{"compound": "PbSnPSb", "space_group": "R3m", "method": "PBE", "unit cell volume (hexagonal axes, Z = 3) [Å³]": 402.1}
{"compound": "C16H17N5O2", "space_group": "Cc", "method": "r2SCAN+rVV10", "unit cell volume [Å³]": 1430, "number of formula units Z": 4}
{"compound": "CsCl-type LaZn", "space_group": "Pm-3m", "method": "PBEsol+D3(BJ)", "unit cell volume [Å³]": 47.52, "number of atoms in the cell": 2}
{"compound": "CaCu5-type YCo5", "method": "r²SCAN", "unit cell volume (6 atoms) [Å³]": 82.62}